Computed values

compound; space group; functional; result
Sr2Cu2Ga; #15; r2SCAN; "interband ε2 (3 eV) 5.1; interband ε2 (5 eV) 4.6"
Li5Ni3N3; #189; r2SCAN; "interband ε2 (0.5 eV) 2.3; interband ε2 (0.75 eV) 2.7; interband ε2 (1 eV) 4.5; interband ε2 (1.25 eV) 3.3; interband ε2 (1.5 eV) 2.8; interband ε2 (2 eV) 4.4"
SrPdAgSi2; #119; r2SCAN; "interband ε2 (0.5 eV) 39; interband ε2 (0.75 eV) 27; interband ε2 (1 eV) 17; interband ε2 (1.25 eV) 15; interband ε2 (1.5 eV) 13; interband ε2 (2 eV) 9.1"
V5CrAl2; #139; r2SCAN; "interband ε2 (3 eV) 21; interband ε2 (5 eV) 7.2"
La6Ni2Al; Immm; r2SCAN; "interband ε2 (0.5 eV) 86; interband ε2 (0.75 eV) 64; interband ε2 (1 eV) 48; interband ε2 (1.25 eV) 36; interband ε2 (1.5 eV) 30; interband ε2 (2 eV) 21"
Sc3NbRh4; #123; r2SCAN; "interband ε2 (3 eV) 10; interband ε2 (5 eV) 14"
SrY4Se5; #12; r2SCAN+rVV10; "interband ε2 (3 eV) 1.1; interband ε2 (5 eV) 6.1"
V2CoIr; P4/mmm; r2SCAN; "interband ε2 (3 eV) 25; interband ε2 (5 eV) 8.6"